First-principles data

wolframite-type NiWO$_{4}$ was studied in r2SCAN+U, with HSE06's ε∞, where its highest Γ-point phonon frequency including LO–TO splitting equals 902 cm⁻¹ and its maximum principal refractive index n$_{max}$ equals 2.30.

Within r2SCAN+U, with HSE06's ε∞, Na$_{4}$CaFe$_{3}$(PO$_{4}$)$_{4}$ (No. 10) is found to have a highest Γ-point phonon frequency including LO–TO splitting of 1176 cm⁻¹ and a polar coupling factor 1/ε(∞) − 1/ε(0) of 0.273.